First-principles data

[r2SCAN with HSE06 band edges] triclinic Mo2Sr5N7 (P-1), S replacing N, site 2i at 0.47 0.35 0.42, in the growth that favours it most (remark: further charges may be stable): charge-state +1 formation energy (E_F at the VB maximum) = 0.94 eV, charge-state 0 formation energy (E_F at the VB maximum) = 2.21 eV
[r2SCAN+rVV10] monoclinic NpSc2Tl2S6 (C2/m): energy above hull (E_hull) = 22 meV atom⁻¹, cohesive energy = 4.97 eV atom⁻¹, volumetric mass density = 5.44 g cm⁻³, formation energy per atom including spin-orbit coupling = -1.622 eV atom⁻¹
[r2SCAN+rVV10] monoclinic RuGa2O7 (P21/c): average volume per atom = 11.0 Å³/atom
[DD-r2SCANH with spin-orbit coupling] NaTlBr4 (P212121): computed E_gap = 3.57 eV
[r2SCAN] BaFeO6I (P312) (remark: not the ground state): a = 5.238 angstrom, c-axis lattice parameter = 5.751 angstrom, volumetric mass density = 5.057 g cm⁻³, mean nearest-neighbour (NN) spacing = 1.993 angstrom, smallest interatomic separation = 1.888 angstrom
[mBJ] CsRbNiH4 (I-4m2) (remark: doubtful): electron effective mass m* = 0.94 m_e
[r2SCAN+SOC] T2-Ta5B2Si, neutral Si on the B site, 32-atom cell, from the pure elements (remark: doubtful: it includes the strain energy of another functional's geometry): defect formation enthalpy ΔH_f = 0.49 eV
[r2SCAN] tetragonal RuCrV2 (P4/mmm): PDOS(E_F) of vanadium 3d orbitals per eV per atom of V = 0.64, PDOS(E_F) of chromium 3d orbitals per eV per atom of Cr = 0.33, PDOS(E_F) of ruthenium 4d orbitals per eV per atom of Ru = 0.34
[HSE06] Cs3As5O9 (P31m), (11-20) surface, ending in 2 Cs over 2 O, from the bulk band edges: conduction band minimum below the vacuum level = 0.39 eV
[r2SCAN] monoclinic Cu4Ce4Cs2S9 (C2/m): transport spin polarization P_t = 100 %
[r2SCAN+rVV10] RbY2InSe4 (P-6m2): bulk elastic modulus = 42 GPa
[HSE06 with spin–orbit coupling] tetragonal ZnCd2MgTe4 (I-4), free carriers (electrons): thermopower S with 1e+18 carriers/cm³ at 900 K = -384 uV/K, thermopower S with 1e+19 carriers/cm³ at 900 K = -198 uV/K, thermopower S with 1e+20 carriers/cm³ at 900 K = -85 uV/K
[r2SCAN] tetragonal Mo6NbTa (P4/mmm): Fermi-level DOS including spin-orbit effects = 0.53 per eV per atom
[r2SCAN shifted to the HSE06 gap] Na2LaInF8 (Pmmm): index of refraction along a at a wavelength of 589 nm = 1.51, refractive index n along [010] at λ = 589 nm = 1.49, refractive index for 589 nm light polarised parallel to the c-axis = 1.50
[r2SCAN] Mg3Pd2Cu (P4/mmm): unscreened Drude plasma energy = 7.33 eV, smallest principal value of unscreened ħω_p = 7.22 eV, −Re(ε)/Im(ε) at a wavelength of 633 nm = 1.7, absorptance averaged over the solar spectrum in the opaque limit = 21 %, visible light transmittance of a 10 nm film = 41 %
[r2SCAN] ZrTa (P4/nmm): average volume per atom = 20.6 Å³/atom